DFT results

## ScZrIn [P63/mmc]
PET-OMat-S (machine-learned potential) results
unit cell volume: 136.1 Å³
number of atoms in the cell: 6
volume per atom: 22.69 Å³

## Mn2ZnAl [P4/mmm]
GGA-PBEsol results
unit cell volume (4 atoms): 50.88 Å³

## BaPbHf2O6 [I4mm]
GGA-PBEsol results
cell volume: 285.8 Å³
number of formula units Z: 2
volume per atom: 14.29 Å³

## In2Ga2As3P [Fmm2]
GGA-PBEsol results
cell volume V (32 atoms): 788.4 Å³

## CaCuRuGe2 [I-4m2]
r²SCAN results
cell volume (Z = 2): 175.6 Å³

## PdNi [R-3m]
GGA-PBE results
unit cell volume (hexagonal axes, 6 atoms): 80.04 Å³

## ZrTiC [Pmmn]
r²SCAN results
cell volume V (Z = 2): 92.02 Å³

## PaBO4 [I41/amd]
r²SCAN results
unit cell volume: 262.8 Å³
number of atoms in the cell: 24

## SrCu2Te2 [Fmmm]
r²SCAN results
unit-cell volume: 488.6 Å³
number of atoms in the cell: 20
volume per atom: 24.43 Å³

## CsSr3Mg7Al9N16 [P1]
r²SCAN results
unit cell volume (36 atoms): 449.6 Å³

## BaSiSe3 [C2/m]
r2SCAN+D4 results
unit cell volume (Z = 4): 571.3 Å³

## Pb4Se2TeS [Cm]
GAM results
unit cell volume (16 atoms): 547.5 Å³
volume per atom: 34.22 Å³